{"formula": "Ge(001)/NiGe(010) heterointerface with In atoms occupying Ge sites", "case": "0.78×10¹⁴/cm²", "xc": "DFT-r2SCAN", "remark": "the Fermi level reaches a band edge; an idealized interface; this method failed its lab check", "ΔφBn, doped minus clean interface [eV]": 0.01}
{"formula": "monoclinic LaTaO4", "case": "Ta vacancy defect", "xc": "DFT-HSE06", "E_CBM - E(3+/2+) [eV]": 3.60, "E(0/-) - E_VBM [eV]": 1.77, "E_CBM - E(0/-) [eV]": 3.26}
{"formula": "AgPtO2", "sg": "P2/m, No. 10", "xc": "DFT-r2SCAN", "m* of holes at 3° from the normal to (001) [m0]": 1.8, "mh* along b [m0]": 3.1, "mh at 3° to [100] [m0]": 4.6}
{"formula": "YAl3Ge3", "sg": "R-3, No. 148", "xc": "DFT-r2SCAN", "maximum phonon frequency ω_max at the Gamma point (no NAC) [1/cm]": 328, "lowest optical phonon frequency [1/cm]": 82, "frequency of Y vibrating in phase with its periodic images [1/cm]": 132.9}
{"formula": "Ba2TaO3N", "sg": "Cmcm, No. 63", "case": "n-type conduction", "xc": "HSE06 + SOC", "Seebeck coefficient at 900 K and a carrier concentration of 1e+18 cm⁻³ [uV/K]": -574, "Seebeck coefficient at 900 K and a carrier concentration of 1e+19 cm⁻³ [uV/K]": -376, "Seebeck coefficient at 900 K and a carrier concentration of 1e+20 cm⁻³ [uV/K]": -179}
{"formula": "YbMnSb2", "sg": "P4/nmm", "xc": "DFT-r2SCAN", "reflectivity for light of wavelength 450 nm [%]": 40, "reflectivity for light of wavelength 550 nm [%]": 37, "reflectivity for light of wavelength 633 nm [%]": 46, "reflectivity for light of wavelength 650 nm [%]": 46}
{"formula": "SrCaPd4Sn2", "sg": "P-6m2", "xc": "DFT-r2SCAN", "energy width ΔE of the hyperbolic window [eV]": 0.00, "interband ε2 averaged over 800–2500 nm": 8.7}
{"formula": "TiCrPd6", "sg": "P4/mmm, No. 123", "xc": "r²SCAN + SOC", "anisotropy constant K [MJ/m³]": 0.083, "E_MAE [meV per magnetic atom]": 0.062}
{"formula": "Cd2Zn2STe3", "sg": "P3m1, No. 156", "xc": "HLE16", "remark": "doubtful", "direction-averaged optical dielectric constant": 5.831, "directionally averaged long-wavelength refractive index": 2.415}
{"formula": "PN2H", "sg": "P2_12_12_1, No. 19", "xc": "DFT-r2SCAN", "cv at 298 K [J/(g K)]": 0.775}
{"formula": "LuMoO4I", "sg": "C2/m", "xc": "DFT-PBEsol", "lowest zone-centre optic mode frequency (negative when imaginary) [1/cm]": 31.01}
{"formula": "(NH4)2FeF5·H2O", "sg": "Pbcn", "xc": "r²SCAN+U+rVV10", "computed bandgap energy [eV]": 3.83}